The (11-20) face of Pd2AsTe (No. 187) (thickness t = 7.9 Å) was studied in HSE, where its density of states within about 0.2 eV of the Fermi level equals 0.374 states/eV per atom.
Within AM05, SrMg5 (No. 191) (fixed SrIn5 cell) is found to have a density of states within about 0.2 eV of the Fermi level of 0.497 states/eV per atom.
Within MS-B86bl, LaCoGe3 (No. 107) is found to have a density of states within about 0.2 eV of the Fermi level of 0.364 states/eV per atom.
Within r²SCAN, Mg3Pt2In2 (No. 166) is found to have a density of states within about 0.2 eV of the Fermi level of 0.279 states/eV per atom, a shear modulus (Hill average) of 28.89 GPa, a Young's modulus (Hill average) of 78.80 GPa, an elastic constant C11 of 165.8 GPa, an elastic constant C12 of 125.3 GPa and an elastic constant C13 of 39.35 GPa.
Within LDA, TaWMo4 (No. 65) is found to have a density of states within about 0.2 eV of the Fermi level of 0.497 states/eV per atom.
Within PBEsol+SOC, HfTiAg (No. 107) is found to have a density of states within about 0.2 eV of the Fermi level of 0.532 states/eV per atom.
Within LDA, HfTi2N (No. 65) is found to have a density of states within about 0.2 eV of the Fermi level of 0.431 states/eV per atom and a mean Fermi velocity of 3.593 10⁵ m/s.
Within LDA, Ca2AuMg (P4/mmm) is found to have a density of states within about 0.2 eV of the Fermi level of 0.772 states/eV per atom and a mean Fermi velocity of 4.851 10⁵ m/s.
VW3CN3 (No. 187) was studied in HSE12, where its density of states within about 0.2 eV of the Fermi level equals 0.326 states/eV per atom.
HfPbSe3Te (No. 156) (+0.8% (0001) biaxial strain) was studied in r²SCAN+rVV10, where its density of states within about 0.2 eV of the Fermi level equals 0.167 states/eV per atom, its energy relative to the unstrained cell equals 1.143 meV/atom and its mean in-plane stress, positive in tension equals 0.838 GPa.
Sr3Al (P4/mmm) was studied in HSE12s, where its density of states within about 0.2 eV of the Fermi level equals 0.687 states/eV per atom, its mean Fermi velocity equals 3.783 10⁵ m/s, its shear modulus (Hill average) equals 11.87 GPa, its Young's modulus (Hill average) equals 28.98 GPa, its elastic constant C11 equals 32.82 GPa and its elastic constant C12 equals 9.97 GPa.
tetra-auricupride (AuCu) (-4.5% (100) biaxial strain) was studied in HSE, where its density of states within about 0.2 eV of the Fermi level equals 0.208 states/eV per atom, its mean Fermi velocity equals 13.53 10⁵ m/s and its mean in-plane stress, positive in tension equals -6.383 GPa.
Within TM, Zr2PtPd (No. 65) (fixed Ti2PtPd cell) is found to have a density of states within about 0.2 eV of the Fermi level of 0.746 states/eV per atom and a mean Fermi velocity of 5.849 10⁵ m/s.
Within GGA-PBEsol, Ni2CuGe4 (No. 166) is found to have a density of states within about 0.2 eV of the Fermi level of 0.366 states/eV per atom.
LaBiS (P4/nmm) (-0.8% biaxial strain in the (001) plane) was studied in GGA-PBEsol (remark: doubtful: the k-mesh, or the interpolation on it, may be too coarse), where its density of states within about 0.2 eV of the Fermi level equals 0.115 states/eV per atom.
Zr3CoNi2Al3 (No. 189) was studied in PBEsol+SOC, where its density of states within about 0.2 eV of the Fermi level equals 0.724 states/eV per atom.